Simulation summary

Within r2SCAN+U, CrSnAsO6 (P4_2nm, No. 102) is found to have a Cr RMS displacement per axis at 298 K of 0.052 Å, a Sn RMS displacement per axis at 298 K of 0.051 Å, an As RMS displacement per axis at 298 K of 0.049 Å and an O RMS displacement per axis at 298 K of 0.068 Å.
NaGeSbO5 (C2/c, No. 15) was studied in r²SCAN, where its Na RMS displacement per axis at 298 K equals 0.144 Å, its Ge RMS displacement per axis at 298 K equals 0.063 Å, its Sb RMS displacement per axis at 298 K equals 0.058 Å and its O RMS displacement per axis at 298 K equals 0.087 Å.
LaGaSe2 (Cm, No. 8) was studied in r2SCAN+rVV10, where its La RMS displacement per axis at 298 K equals 0.082 Å, its Ga RMS displacement per axis at 298 K equals 0.113 Å and its Se RMS displacement per axis at 298 K equals 0.089 Å.
Within r²SCAN, Ca3Ga2P4 (Pnnm) is found to have a Ca RMS displacement per axis at 298 K of 0.102 Å, a Ga RMS displacement per axis at 298 K of 0.088 Å and a P RMS displacement per axis at 298 K of 0.087 Å.